1. amorphous HfO2, F replacing O (F_{O}), mean over sites: HSE06 hybrid DFT (remark: this method missed its lab check; a learned potential made the glass; only 2 of 6 sites gave a value) vertical charge transition level above the VBM, charge 0 to +1 3.60 eV, vertical charge transition level below the CBM, charge 0 to +1 2.08 eV
2. amorphous Al2MgO4, N replacing O (N_{O}), mean over sites: HSE06 hybrid DFT (remark: this method missed its lab check; a learned potential made the glass) vertical charge transition level above the VBM, charge 0 to -1 3.75 eV, vertical charge transition level below the CBM, charge 0 to -1 1.42 eV, vertical charge transition level above the VBM, charge -1 to 0 0.40 eV, vertical charge transition level below the CBM, charge -1 to 0 4.74 eV
3. amorphous Sc2O3, F on O's site, mean over sites: HSE06 hybrid DFT (remark: this method missed its lab check; a learned potential made the glass; only 2 of 6 sites gave a value) vertical charge transition level above the VBM, charge 0 to +1 3.76 eV, vertical charge transition level below the CBM, charge 0 to +1 1.79 eV
4. amorphous La2O3, interstitial Pt, mean over sites: HSE06 hybrid DFT (remark: this method missed its lab check; a learned potential made the glass) vertical charge transition level above the VBM, charge +4 to +3 2.46 eV, vertical charge transition level below the CBM, charge +4 to +3 2.30 eV, vertical charge transition level above the VBM, charge +3 to +2 2.12 eV, vertical charge transition level below the CBM, charge +3 to +2 2.64 eV, vertical charge transition level above the VBM, charge +1 to +2 0.04 eV, vertical charge transition level below the CBM, charge +1 to +2 4.73 eV
5. amorphous Al2O3, Cl at an interstitial site (Cl_{i}), mean over sites: HSE06 hybrid DFT (remark: this method missed its lab check; a learned potential made the glass; only 1 of 6 sites gave a value) vertical charge transition level above the VBM, charge 0 to +1 -0.67 eV, vertical charge transition level below the CBM, charge 0 to +1 5.99 eV, vertical charge transition level above the VBM, charge -1 to 0 -0.05 eV, vertical charge transition level below the CBM, charge -1 to 0 5.49 eV